When n-type carriers in AgCuIn2S4 (I-42m, #121) is calculated with HSE06 + SOC, the (PF/τ)_max (300 K) is 1.5 ×10¹⁰ W/(m K² s), the (PF/τ)_max (600 K) is 4.1 ×10¹⁰ W/(m K² s) and the (PF/τ)_max (900 K) is 7.5 ×10¹⁰ W/(m K² s).

When Sr2PdPt3Al4 (P-4m2, #115) is calculated with r2SCAN, the resistivity ρ at 300 K is 24.0 uOhm cm.

When Co2HfGa (Fm-3m, #225) is calculated with r2SCAN, the imaginary part of the dielectric constant due to interband transitions at 3 eV is 15 and the imaginary part of the dielectric constant due to interband transitions at 5 eV is 14.

When Mg2Rh5SiP2 (P4/mbm) is calculated with r2SCAN, the lightness (L*) is 76, the color coordinate a* is -1, the b* is 3 and the metric chroma C*_ab is 3.

We ran r2SCAN+rVV10 on Ga2TeSe4 (I4/m, #87) and found that its m_e* is 0.28 mₑ.

When W3MoS8 (Imm2, #44) ((010) plane strained biaxially by -3%, remaining dimensions unchanged) is calculated with SevenNet-0+D3(BJ) (machine-learned potential), the strain energy per atom is 31.32 meV/atom and the average in-plane stress (tensile positive) is -10.65 GPa.

We ran r2SCAN+DMFT at 600 K with a fixed double counting on GaCr2TiN2 (P63/mmc, #194) (double counting: fixed, bands: r2scan, kelvin: 600) and found that its magnetic-ion share of the DMFT DOS at the gap edge where that share is smaller (0 if gapless or if a wide band sets the gap) is 0.00 %.

We ran r2SCAN on SrGeOS2 (P212121) and found that its elastic stiffness constant C44 is 22.4 GPa, its elastic stiffness constant C55 is 26.2 GPa and its elastic stiffness constant C66 is 20.7 GPa.

When melt-quenched amorphous Ge-Se-S (39 at.% Se and 21 at.% S, balance Ge) is calculated with r2SCAN+rVV10 (remark: a learned potential made the glass), the high-frequency relative permittivity (ε_∞) is 7.66 and the static dielectric constant is 14.2.

We ran HSE06 on F on O's site next to a vacancy of Si in α-quartz SiO2 (P3221) and found that its association energy for F_O^• + V_Si^× -> (F_O–V_Si)^• (energy released on pairing) is 3.02 eV and its association energy for F_O^• + V_Si′ -> (F_O–V_Si)^× (energy released on pairing) is 4.71 eV.

When hole-type charge carriers in kaolinite (Al2Si2O5(OH)4) is calculated with r2SCAN + SOC (remark: The holes are so heavy that they may hop rather than move in bands, which the calculation assumes), the thermoelectric power at 900 K and a carrier density of 1e+18 cm⁻³ is 845 uV/K, the thermoelectric power at 900 K and a carrier density of 1e+19 cm⁻³ is 646 uV/K, the thermoelectric power at 900 K and a carrier density of 1e+20 cm⁻³ is 448 uV/K and the thermoelectric power at 900 K and a carrier density of 1e+21 cm⁻³ is 249 uV/K.

We ran r2SCAN+rVV10 on melt-quenched amorphous Ti-Ta-O (cation ratio Ti:Ta = 81:19) (remark: a learned potential made the glass) and found that its dens. is 4.907 g/cm3, its Young's modulus is 119.669 GPa, its mean cation coordination number is 5.729, its bond length averaged over all bonds is 1.950 angstrom and its formation energy is -3.236 eV per atom.

We ran r2SCAN on Sr6MgRu2O12 (C2/m) (at 300 K) and found that its third-order anharmonic force in classically sampled thermal configurations as a percent of the harmonic force is 15 and its percentage share of four-phonon interactions in the scattering of heat-conducting phonons is 13.

When B1 manganese(II) oxide is calculated with r2SCAN+U (remark: without scattering by spins), the r2SCAN+U phonon thermal conductivity in the a direction at 300 K from Boltzmann transport theory is 14.41 W/mK, the κ_lat,b (300 K, BTE, r²SCAN+U) is 14.41 W/mK, the κ_ph ∥ c (300 K, BTE, r2SCAN with Hubbard U) is 14.41 W/mK, the phonon thermal conductivity κ_ph in the direction where it is highest, from the Boltzmann equation with r2SCAN+U at 300 K is 14.41 W/mK and the κ_l,avg (300 K, isotopically pure, BTE, r²SCAN+U) is 14.41 W/mK. As measured, MnO (Fm-3m) has a thermal conductivity of 11 W/(m K) (298 K) and a thermal conductivity of 11.8 W/(m K) (manganosite, 298 K).

We ran r2SCAN on Sc5Ru6Sn (Cmmm, #65) and found that its Sc 3d projected DOS at the Fermi level (states/eV per Sc atom) is 0.36, its Ru 4d projected DOS at the Fermi level (states/eV per Ru atom) is 0.84, its Sn 5s projected DOS at the Fermi level (states/eV per Sn atom) is 0.064 and its Sn 5p projected DOS at the Fermi level (states/eV per Sn atom) is 0.40.

When hole-type charge carriers in PbSbF7 (P-1, #2) is calculated with HSE06 + SOC, the thermoelectric power at 300 K and a carrier density of 1e+18 cm⁻³ is 668 uV/K, the thermoelectric power at 300 K and a carrier density of 1e+19 cm⁻³ is 470 uV/K, the thermoelectric power at 300 K and a carrier density of 1e+20 cm⁻³ is 277 uV/K and the thermoelectric power at 300 K and a carrier density of 1e+21 cm⁻³ is 108 uV/K.